Simulation summary

Formula; Symmetry; Theory; Result
Lu3Gd2Tl3; P63/mcm; PBE+U; "cell volume 461.6 Å³; number of atoms in the cell 16"
NbV3Te8; R-3m; r2SCAN+D3(BJ); cell volume (hexagonal axes, 36 atoms) 962.8 Å³
Ni3Au3Pd2; C222; HSE06; "cell volume 240.5 Å³; number of atoms in the cell 16; volume per atom 15.03 Å³"
Ca2SrSnF8; P4mm; PBE+D3; cell volume (Z = 1) 192.0 Å³
SrCuInSe3; #11; HSE06; "cell volume 295.7 Å³; number of formula units Z 2; volume per atom 24.64 Å³"
vanadium diselenide (VSe2); #11; r2SCAN+rVV10; cell volume (Z = 4) 249.1 Å³
HgLiTe; #62; PBEsol; cell volume (12 atoms) 280.2 Å³
RhNi4; Immm; PBEsol; cell volume (Z = 2) 111.4 Å³
α-strontium metasilicate; -; MACE-MPA-0 (machine-learned potential); "cell volume 928.0 Å³; number of atoms in the cell 60"
CdBeSi2N4; I-4; r2SCAN; cell volume (16 atoms) 161.6 Å³
Mg2AlSbN4; #31; PBEsol; cell volume (Z = 2) 201.5 Å³
AgCuMn2P2; #25; PBEsol; cell volume (Z = 1) 79.31 Å³
MgPb2Sn2S5; #160; PBEsol; cell volume (hexagonal axes, Z = 3) 699.5 Å³
Ba2H3I; #164; LDA; "cell volume (6 atoms) 130.7 Å³; volume per atom 21.78 Å³"
tantalum nickel sulfide (Ta2NiS5); #63; PBE; cell volume (Z = 4) 725.1 Å³
MgScCo4; #216; r2SCAN+rVV10; "cell volume 319.9 Å³; number of formula units Z 4"